Task: estimate the DFT (r2SCAN) result for Sc3URe8 (P3m1) (remark: doubtful).
Answer: unit cell volume 210.2 Å³ and number of formula units Z 1

Task: estimate the DFT (r2SCAN) result for NaLaAl4Si4 (C2/m).
Answer: cell volume 430.4 Å³ and number of formula units Z 2

Task: estimate the DFT (r2SCAN) result for KBaPO4 (Pnma).
Answer: unit cell volume (28 atoms) 436.8 Å³

Q: What does DFT (r2SCAN) give for NaSrIrH6 (F-43m)?
A: The unit-cell volume is 413.6 Å³, the number of formula units Z is 4 and the volume per atom is 11.49 Å³.

Q: What does r2SCAN+rVV10 give for Tl9ThTe6 (I4/m)?
A: The conventional cell volume (32 atoms) is 1052 Å³.

Q: What does SG4 give for Pd2Pt3Ag4 (Fmm2)?
A: The conventional cell volume (36 atoms) is 556.6 Å³.

Task: estimate the PET-OMAD-S (machine-learned potential) result for YAgAl (C2/m).
Answer: cell volume V (12 atoms) 250.1 Å³ and volume per atom 20.84 Å³

Task: estimate the r2SCAN+U result for Nb3VO8 (Cm).
Answer: cell volume (24 atoms) 319.4 Å³ and volume per atom 13.31 Å³

Task: estimate the hybrid DFT (HSE06) result for Ir2Te (P6_3/mmc).
Answer: cell volume 109.8 Å³, number of atoms in the cell 6 and volume per atom 18.31 Å³

Task: estimate the PET-MAD-S 1.6+D3(BJ) (machine-learned potential) result for Zn2STe (I-42d).
Answer: unit cell volume 372.2 Å³, number of formula units Z 4 and volume per atom 23.26 Å³

Task: estimate the hybrid DFT (HSE06) result for ZrCoCu2 (Fmmm).
Answer: volume of the conventional unit cell (Z = 4) 216.1 Å³

Task: estimate the DFT (r2SCAN) result for Nb5MoC6 (P-62m).
Answer: unit cell volume 136.5 Å³, number of formula units Z 1 and volume per atom 11.38 Å³

Q: What does PET-OMAD-S (machine-learned potential) give for Ir2Si (Fm-3m)?
A: The cell volume (12 atoms) is 174.6 Å³ and the volume per atom is 14.55 Å³.

Q: What does r2SCAN+U give for MgCrO2 (Pmna)?
A: The volume of the unit cell (Z = 2) is 90.32 Å³.

Q: What does DFT (PBEsol) give for TaNb4CrN6 (P3m1)?
A: The conventional cell volume (12 atoms) is 122.9 Å³.

Q: What does DFT (r2SCAN) give for Y4Pd15Sb (P4/mmm)?
A: The volume of the conventional unit cell is 339.4 Å³ and the number of atoms in the cell is 20.